compound  symmetry  theory  remark  result
Mg2Ba2Sb3  C2/m, No. 12  r2SCAN with spin–orbit coupling  The undoped crystal's own electrons and holes change the coefficient by 10 μV/K or more up to 10¹⁸ per cm³ at 600 K and up to 10¹⁹ at 900 K, and the second set's often at heavier doping and lower temperature too. Those values hang on the gap, and on giving electrons and holes the same relaxation time. r2SCAN usually makes a gap too narrow. HSE06 gives these bands a gap of 0.68 eV  undoped conductivity over relaxation time (300 K) 0.00038 ×10¹⁸ per Ω m s; undoped conductivity over relaxation time (600 K) 0.081 ×10¹⁸ per Ω m s; undoped conductivity over relaxation time (900 K) 0.54 ×10¹⁸ per Ω m s
LiAg3O2  Ibam  HSE06 with spin–orbit coupling  -  undoped conductivity over relaxation time (a, 900 K) 5.9e-05 ×10¹⁸ per Ω m s; undoped conductivity over relaxation time (b, 900 K) 5.3e-05 ×10¹⁸ per Ω m s; undoped conductivity over relaxation time (c, 900 K) 8.6e-05 ×10¹⁸ per Ω m s